Simulation summary

[r²SCAN] orthorhombic Ru2CaO5 [Pnma]: volume of the unit cell (32 atoms) = 359.0 Å³, volume per atom = 11.22 Å³
[r²SCAN] orthorhombic TlCNS [Pbcm]: unit cell volume = 345.5 Å³, number of formula units Z = 4
[r²SCAN] hexagonal V4GeC2P [P-6m2]: conventional cell volume = 91.12 Å³, number of atoms in the cell = 8, volume per atom = 11.39 Å³
[mBEEF] hexagonal CdNaAs [P-6m2]: cell volume = 77.79 Å³, number of formula units Z = 1
[PBE] orthorhombic NbVO4 [Pbcn]: unit cell volume (Z = 4) = 262.2 Å³
[vdW-DF2] cubic PtIr [Pm-3m]: unit cell volume (2 atoms) = 33.70 Å³
[PET-OMat-S (machine-learned potential)] monoclinic Mg6STeSe4 [C2/m]: volume of the unit cell (24 atoms) = 512.3 Å³
[r2SCAN+rVV10] Ce2ReN3 [Immm]: unit-cell volume = 167.3 Å³, number of atoms in the cell = 12
[r²SCAN] cubic SnAgLi2 [F-43m]: cell volume V (16 atoms) = 281.5 Å³
[r2SCAN+SOC] orthorhombic W2Hf2CN2 [Imm2]: volume of the unit cell = 170.1 Å³, number of atoms in the cell = 14
[r2SCAN+rVV10] cubic SiAs4Se8 [F-43m]: cell volume V = 1299 Å³, number of atoms in the cell = 52
[r²SCAN] rhombohedral TaInO3 [R3m]: volume of the unit cell (hexagonal axes, Z = 12) = 889.8 Å³, volume per atom = 14.83 Å³
[r²SCAN] monoclinic titanium tetrachloride (TiCl4) [P21/c]: volume of the conventional unit cell = 635.2 Å³, number of atoms in the cell = 20
[r2SCAN+D3(BJ)+SOC] tetragonal AlNaSiSe4 [I-4]: cell volume V (Z = 2) = 356.5 Å³, volume per atom = 25.46 Å³
[AM05] Ta2MoO8 [Cmm2]: unit cell volume = 303.9 Å³, number of atoms in the cell = 22
[r²SCAN] monoclinic SnFe2Sb2 [C2/c]: conventional cell volume (Z = 4) = 420.6 Å³